Calculations on BiTaW2O10 (space group Amm2) with r²SCAN yield a mean Bader charge (Bi) of 1.97 e, a mean Bader charge (Ta) of 3.08 e, a mean Bader charge (W) of 3.17 e and a mean Bader charge (O) of -1.14 e.

Calculations on the Mg-Pd-Zn compound Mg5Pd4Zn4 (space group I4/m, tetragonal) with r²SCAN yield a mean Bader charge (Mg) of 1.54 e, a mean Bader charge (Pd) of -1.94 e and a mean Bader charge (Zn) of 0.02 e.

Calculations on KCe2Br6 (potassium cerium bromide) (space group C2/m, monoclinic) with r2SCAN+U yield a mean Bader charge (K) of 0.87 e, a mean Bader charge (Ce) of 1.82 e and a mean Bader charge (Br) of -0.75 e.

Calculations on La2ZnGe3 (lanthanum zinc germanide) (space group Pmm2, orthorhombic) with r²SCAN yield a mean Bader charge (La) of 1.43 e, a mean Bader charge (Zn) of -0.32 e and a mean Bader charge (Ge) of -0.84 e.

Calculations on ZrSnF6 (space group Cmme) with r2SCAN+rVV10 yield a mean Bader charge (Zr) of 2.90 e, a mean Bader charge (Sn) of 1.70 e and a mean Bader charge (F) of -0.77 e.

Calculations on C4H6CuO6 (space group P2_1/c, monoclinic) with r2SCAN+rVV10 yield a mean Bader charge (Cu) of 1.30 e, a mean Bader charge (H) of 0.29 e, a mean Bader charge (C) of 1.09 e and a mean Bader charge (O) of -1.23 e.

Calculations on the Pd-Pt-Cu compound PdPt4Cu (space group P4/mmm, tetragonal) with r²SCAN yield a mean Bader charge (Pd) of 0.14 e, a mean Bader charge (Pt) of -0.14 e and a mean Bader charge (Cu) of 0.41 e.

With r2SCAN+rVV10, we obtain for Tl2CeSe3 (thallium cerium selenide) (space group C2/m, monoclinic) a mean Bader charge (Tl) of 0.55 e, a mean Bader charge (Ce) of 1.83 e and a mean Bader charge (Se) of -0.97 e.

Calculations on Nb2V3Fe (space group P63/mmc) with r²SCAN yield a mean Bader charge (Nb) of 0.53 e, a mean Bader charge (V) of 0.08 e and a mean Bader charge (Fe) of -1.31 e.

Calculations on PuAg2LaO2Te2 (space group P4mm, tetragonal) with r²SCAN yield a mean Bader charge (Ag) of 0.16 e, a mean Bader charge (La) of 2.02 e, a mean Bader charge (Pu) of 1.98 e, a mean Bader charge (O) of -1.35 e and a mean Bader charge (Te) of -0.81 e.

Calculations on the Hf-Zr-Pd compound HfZr2Pd9 (space group P4/mmm, tetragonal) with r²SCAN yield a mean Bader charge (Hf) of 1.85 e, a mean Bader charge (Zr) of 1.81 e and a mean Bader charge (Pd) of -0.61 e.

With r²SCAN, we obtain for CaCu4Zn (space group F-43m) a mean Bader charge (Ca) of 1.32 e, a mean Bader charge (Cu) of -0.32 e and a mean Bader charge (Zn) of -0.02 e.